Calculated properties

[r2SCAN+rVV10] Sn5Te6 in C2/m: real part of the dielectric constant at a wavelength of 633 nm = -2.7, imaginary part of the dielectric constant at a wavelength of 633 nm = 38
[r²SCAN] face-centered cubic Sn: real part of the dielectric constant at a wavelength of 633 nm = -35, imaginary part of the dielectric constant at a wavelength of 633 nm = 46